First-principles data

| Compound | Space group | System | Method | Remark | Result |
|---|---|---|---|---|---|
| amorphous Ta–O (28.6 at.% Ta and 71.4 at.% O) | - | substitutional P on the Ta site (P(Ta)) | HSE06 | this method failed its lab check; a learned potential made the glass; the carrier often lies away from the defect | standard deviation over sites of the transition level above valence band (+1/0) 0.23 eV; standard deviation over sites of the transition level above valence band (0/-1) 0.20 eV; standard deviation over sites of the transition level above valence band (-1/-2) 0.47 eV |
| BaMg2V2O8 | I41/acd | - | r²SCAN | - | electronic permittivity 3.63; ionic permittivity 8.42; refractive index 1.90; birefringence 0.049; reflectance below the gap 0.097; electronic polarisability 18.2 Å³ per formula unit |
| SrGaAsO | P63mc | - | r²SCAN | - | bulk over shear modulus 1.70; longitudinal sound speed 4.84 km/s; transverse sound speed 2.78 km/s; mean sound speed 3.09 km/s; Debye temperature 335 K; minimum lattice thermal conductivity 0.77 W/(m K) |
| Ba3SrF8 | I4/mmm | at 300 K | r²SCAN | - | lattice thermal conductivity (a) 5.0 W/(m K); lattice thermal conductivity (b) 5.0 W/(m K); lattice thermal conductivity (c) 4.8 W/(m K) |
| R-3m RbLaO2(0001) with a Fm-3m Au(111) overlayer | - | - | r²SCAN+rVV10 with HSE06 band edges | this method failed a lab check: a barrier's change between two metals on one substrate | electron barrier 4.05 eV; hole barrier 0.698 eV |
| MgHg2S3 | Cmc21 | - | r²SCAN+rVV10 | - | elastic constant (C44) 13.3 GPa; elastic constant (C55) 12.5 GPa; elastic constant (C66) 14.5 GPa |
| WYO4 | Cmmm, no. 65 | - | r²SCAN+U and HSE06 | - | highest polar longitudinal frequency 859 cm-1 |
| RbCaI3 | Cmcm | - | HSE06 | - | calculated least direct gap 4.75 eV; calculated band gap with spin-orbit coupling 4.32 eV; calculated least direct gap with spin-orbit coupling 4.47 eV |
| I4/mcm Mo5Si3(110) grown on C2/c LaNbO4(110) | - | - | r²SCAN+rVV10 | this method failed a lab check: work of separation | work of separation 1.32 J/m² |
| Y6As3P2S | C2/m, no. 12 | - | r²SCAN | - | elastic constant (C44) 84.8 GPa; elastic constant (C55) 54.2 GPa; elastic constant (C66) 51.3 GPa; elastic constant (C15) 15.6 GPa; elastic constant (C25) -8.4 GPa; elastic constant (C35) -7.0 GPa |
| Fe3TlTe3 | P21/m, no. 11 | - | r²SCAN | - | states at Fermi level with spin-orbit coupling 0.64 per eV per atom |
| Zn6La2Ge3 | P-62m, no. 189 | - | r²SCAN | without LO-TO splitting | highest zone-center phonon 243 cm-1 |